r2SCAN+rVV10 gives Sn3O4 (tritin tetraoxide) (space group Pca21, no. 29) a total magnetic moment per formula unit of 0.00 μB.

DFT-PBEsol gives TiCu2Pd (space group P4/mmm) (remark: another spin order may be lower) a net magnetic moment of 1.07 μB/formula unit.

r2SCAN+rVV10 gives NaMo3Se3 (space group Pnma) a total magnetization of 0.00 μB per formula unit.

r2SCAN+rVV10 gives SnPtF8 (space group C2, no. 5) a total spin moment of 0.00 μB/formula unit.

DFT-PBE gives CdCs3Cl5 (space group I4/mcm, no. 140) a magnetic moment of 0.00 μB/formula unit.

DFT (LDA) predicts that PtCo3Sc2 (space group R-3m, no. 166) has a magnetic moment per formula unit of 2.80 μB.

DFT-PBEsol predicts that CoNiCu8 (space group P2/m) (remark: another spin order may be lower) has a magnetic moment of 1.83 μB/formula unit.

r2SCAN+U predicts that MnSbO4 (space group Cmmm, no. 65) has a magnetic moment of 0.00 μB per formula unit.

DFT-r2SCAN gives RuIr3Zn12 (space group P-6m2) a magnetic moment per formula unit of 0.00 μB.

DFT-r2SCAN predicts that Cu5O7 (space group C2/c, no. 15) (remark: the magnetic order is undecided) has a magnetic moment of 0.71 μB/formula unit.

DFT-r2SCAN gives RbMnBr3 (space group P63/mmc) (remark: not the ground state) a total spin moment per formula unit of 5.0 μB.

DFT-PBEsol predicts that Mn2La (space group Fd-3m, no. 227) (remark: not the ground state) has a net moment of 3.98 μB/formula unit.